## Pu₂NI₃ (space group C2/m)
r2SCAN+rVV10 results
N spin moment magnitude (with SOC): 0.20 μB
spin contribution to the total magnetic moment with SOC: 9.71 μB per formula unit

## Na₄EuGe₂Te₆ (space group C2)
r2SCAN+rVV10 results
Eu spin moment magnitude (with SOC): 6.82 μB

## Hf₆MnAs₂ (space group P6̄2m)
r²SCAN results
Mn spin moment magnitude (with SOC): 2.42 μB

## WFe₃ (space group P4/mmm)
r²SCAN results
W spin moment magnitude (with SOC): 0.31 μB
spin contribution to the total magnetic moment with SOC: 6.69 μB per formula unit